Calculated properties

Task: estimate the r²SCAN+rVV10 result for SrSiO$_3$(11$\bar{1}$) with a Ti$_3$Al(10$\bar{1}$0) overlayer.
Answer: d$_{min}$ (film–substrate) 1.88 Å and interface dipole 0.53 eV

Task: estimate the MS2 result for AlCdAgTe$_3$ (space group Cm) (remark: doubtful: it includes the strain energy of another functional's geometry).
Answer: E$_{form}$ -0.35 eV per atom

Task: estimate the BEEF-vdW result for HfNbSi (space group Ima2).
Answer: average volume per atom 17.4 A^3/atom

Task: estimate the r²SCAN+D3(BJ)-ATM result for C$_{12}$H$_{12}$F$_4$CuN$_2$ (space group P$\bar{1}$) (remark: doubtful).
Answer: electron effective mass 1.72 m_0

Task: estimate the r²SCAN result for Pd$_3$EuS$_4$ (space group Pm$\bar{3}$n).
Answer: average volume per atom 18.9 A^3/atom

Task: estimate the r²SCAN result for Ta$_2$GaF$_{11}$ (space group Ibam).
Answer: bandgap pressure coefficient α$_P$ -635 meV/GPa, calculated band gap volume deformation potential 11.3 eV, calculated dE_g^dir/d ln V 11.2 eV and bulk modulus 17.8 GPa

Task: estimate the PBEsol result for AlWN3 (space group P21/m).
Answer: lowest zone-centre optic mode frequency (negative when imaginary) 74.67 cm⁻¹, average ε$_∞$ 7.104 and static refractive index n(0) averaged over directions 2.665

Q: What does r²SCAN give for a (10$\bar{1}$1) slab of Au$_2$Sr$_3$ (space group R$\bar{3}$)?
A: The specific surface energy is 0.47 J m⁻².

Q: What does r²SCAN give for Cr4GeSe8 (space group F-43m) (at 600 K)?
A: The frequency ω at which the normalized cumulative κ$_L$ reaches 50% is 37 cm⁻¹ and the frequency ω at which the normalized cumulative κ$_L$ reaches 90% is 74 cm⁻¹.

Task: estimate the r²SCAN result for Ga$_4$Ir$_5$Co (space group P4/mmm).
Answer: reflectivity (450 nm) 49 %, reflectivity (550 nm) 49 %, reflectivity (633 nm) 52 % and reflectivity (650 nm) 53 %

Q: What does r²SCAN+D3(BJ) give for AuLiCs$_2$F$_6$ (space group I4/mmm) (shear strain of +6.75% between the [110] and [001] directions) (remark: without LO-TO splitting)?
A: The highest Γ-point phonon frequency is 592 cm⁻¹.

Q: What does r²SCAN+rVV10 give for ZrNp$_2$Cs$_2$Se$_6$ (space group C2/m)?
A: The onset of opposite-spin states below the top of the valence band is 1.59 eV and the opposite-spin conduction band edge above the CBM is 0.27 eV.

Task: estimate the r²SCAN result for garnet-type Y$_2$Sr$_3$Ge$_3$O$_{12}$ (remark: without LO-TO splitting).
Answer: highest Γ-point phonon frequency 787 cm⁻¹

Task: estimate the r²SCAN result for Rh$_5$Hf$_2$Ge (space group Pbam).
Answer: average Bader volume of Hf 11.7 Å^3, average Bader volume of Rh 16.7 Å^3 and average Bader volume of Ge 13.6 Å^3

Task: estimate the r²SCAN result for In$_3$Y$_2$ (space group Fdd2).
Answer: worst-axis resistivity scaling figure of merit ρ$_0$ × λ 34.7 ×10⁻¹⁶ Ω m²

Q: What does r²SCAN with HSE06 band edges give for a Fe-for-Ca substitution in CaB$_4$S$_7$ (space group Pmn2$_1$) (defect formation energy minimized over growth conditions)?
A: The formation energy (E$_F$ = E$_g$/2) is 1.12 eV.

Task: estimate the r²SCAN result for MgSc$_2$Ge$_2$ (space group P4/mbm).
Answer: phonon energy ħω below which 50% of the resistivity ρ(77 K) arises 19 meV

Task: estimate the rVV10 result for C$_6$H$_9$GaF$_3$NO (space group P2$_1$/c) (remark: doubtful).
Answer: hole eff. mass (directional harmonic avg.) 3.756 m_0

Q: What does r²SCAN+U give for In2V2O7 (space group Fd-3m)?
A: The E$_{form}$ is -2.16 eV per atom.

Q: What does r²SCAN+rVV10 give for Cu2AsBr5 (space group P1)?
A: The hole effective mass at 16° from [01$\bar{1}$] is 1.7 m_0, the hole effective mass at 5° from [111] is 3.1 m_0 and the hole effective mass at 15° from [1$\bar{1}$0] is 3.8 m_0.

Q: What does r²SCAN+rVV10 give for Pb$_2$Li$_2$O$_3$ (space group P2$_1$/c)?
A: The hole DOS mass m$_{dh}$ is 4.0 m_0, the valence band effective density of states N$_v$ at 300 K is 2e+20 per cm³ and the valence-band separation E$_{v1}$ − E$_{v2}$ is 0.13 eV.

Q: What does r²SCAN with HSE06 band edges give for Ni on Pt's site in beta-PtO2 (space group Pnnm) (remark: further charges may be stable)?
A: The (0/−) acceptor level above the valence band is 1.01 eV, the (0/−) acceptor level below the conduction band is 1.03 eV, the (−/2−) double acceptor level above the valence band is 1.43 eV and the (−/2−) double acceptor level below the conduction band is 0.61 eV.

Task: estimate the r²SCAN result for CaTe$_3$O$_8$ (space group P4$_2$/m).
Answer: ε$_{elec}$ from r2SCAN 4.78

Task: estimate the r²SCAN result for a (001) slab of Ga$_2$Co$_3$Mn (space group Cmmm) (MnGa$_2$ termination above 3 Co).
Answer: E$_{vac}$ − E$_F$ 3.71 eV